Crystal & Space group & Method & Result \\
\hline
Cs4Ca4AsPSb2 & Aem2 & PET-OMAD-S (machine-learned potential) & cell volume (48 atoms) 1836 Å³ \\
wurtz-stannite AgCd₂GaSe₄ & - & PET-OMAD-S+D3(BJ) (machine-learned potential) & unit cell volume (16 atoms) 405.1 Å³ \\
PbB₂O₃F₂ & #157 & rev-vdW-DF2 & unit cell volume 84.32 Å³; number of atoms in the cell 8 \\
Hf₂NSe & #25 & DFT (PBE) & unit cell volume 64.00 Å³; number of atoms in the cell 4; volume per atom 16.00 Å³ \\
CsAgCl₂ & #67 & DFT (r2SCAN) & unit cell volume 519.2 Å³; number of formula units Z 4 \\
La5Ga3 & P63/mcm & PET-OMAD-S (machine-learned potential) & conventional cell volume 465.6 Å³; number of atoms in the cell 16; volume per atom 29.10 Å³ \\
AlS (aluminium monosulfide) & #166 & r²SCAN+rVV10 & unit cell volume (hexagonal axes, 12 atoms) 262.8 Å³ \\
half-Heusler LuPdBi & - & MACE-MPA-0 (machine-learned potential) & cell volume V (12 atoms) 290.8 Å³ \\
PbSi₉ & #160 & PET-OMat-S (machine-learned potential) & volume of the conventional unit cell (hexagonal axes, 30 atoms) 663.0 Å³ \\
LiTiPb2O6 & I4/m & DFT (PBEsol) & unit cell volume (Z = 2) 234.5 Å³; volume per atom 11.72 Å³ \\
Sr₂TiSnO₆ & #123 & vdW-DF-cx & volume of the unit cell (10 atoms) 128.0 Å³ \\
Rb₂ScGaF₆ & #225 & DFT (r2SCAN) & unit cell volume 719.6 Å³; number of formula units Z 4 \\
anatase-type zirconium(IV) oxide & - & rigid-ion Morse (force field) & conventional cell volume 171.0 Å³; number of formula units Z 4 \\
Nb₂Sn₃ & #64 & PET-MAD-S 1.6 (machine-learned potential) & volume of the conventional unit cell (Z = 8) 850.2 Å³; volume per atom 21.26 Å³ \\
SrZrSb & #129 & DFT (r2SCAN) & unit-cell volume (6 atoms) 177.4 Å³ \\
Y₄Ag₄Se₃STe₄ & #6 & r²SCAN+D3(BJ)-ATM & conventional cell volume 424.7 Å³; number of formula units Z 1 \\